{"compound": "LaPS4", "space_group": "I41/acd", "system": "F on S's site, site 32g at 0.1 0.11 0.0", "method": "r2SCAN+rVV10 with HSE06 band edges", "remark": "further charges may be stable", "emission bandwidth at room temperature for electron capture by a center of charge 0 [eV]": 0.55}